Calculated properties

| Crystal | Symmetry | System | Method | Result |
|---|---|---|---|---|
| BrClF<sub>2</sub>Pb<sub>2</sub> | #99 | - | r²SCAN | min. optical phonon freq. at Γ (imag. as negative) 39.50 1/cm |
| Sc2SSe2 | Immm | - | GGA-PBEsol | min. optical phonon freq. at Γ (imag. as negative) 107.6 1/cm; Tr(κ<sub>L</sub>)/3 at 300 K 9.022 W m-1 K-1; directionally averaged lattice thermal conductivity at 300 K without isotope scattering 9.189 W m-1 K-1 |
| B<sub>2</sub>BiKO<sub>6</sub> | #148 | - | SevenNet-l3i5 (machine-learned potential) | min. optical phonon freq. at Γ (imag. as negative) 98.64 1/cm |
| AlGa<sub>5</sub>N<sub>6</sub> | #65 | +1% equibiaxial strain in (001) | GGA-PBEsol | min. optical phonon freq. at Γ (imag. as negative) 142.2 1/cm |
| S<sub>4</sub>SnY<sub>2</sub> | #12 | - | HSE06 | min. optical phonon freq. at Γ (imag. as negative) 26.50 1/cm |
| MnAl (manganese aluminum) | #221 | -0.8% equibiaxial strain in (110) | LDA | min. optical phonon freq. at Γ (imag. as negative) 350.1 1/cm |
| K2MgTe2 | Ibam | - | PET-OMAD-S+D3(BJ) (machine-learned potential) | min. optical phonon freq. at Γ (imag. as negative) 46.96 1/cm |
| La<sub>2</sub>O<sub>6</sub>PbZr | #155 | - | SevenNet-0 (machine-learned potential) | min. optical phonon freq. at Γ (imag. as negative) -225.8 1/cm |
| Ni<sub>3</sub>Ta | #221 | - | r²SCAN | min. optical phonon freq. at Γ (imag. as negative) 142.0 1/cm |
| INaO<sub>6</sub>Pt | #149 | - | GGA-PBEsol | min. optical phonon freq. at Γ (imag. as negative) 151.2 1/cm; average ε<sub>∞</sub> 4.727; directionally averaged long-wavelength refractive index 2.174; signed birefringence (n<sub>ε</sub> − n<sub>ω</sub>) -0.724 |
| Mg<sub>2</sub>Si<sub>2</sub>Y | #123 | - | r²SCAN | min. optical phonon freq. at Γ (imag. as negative) 146.6 1/cm |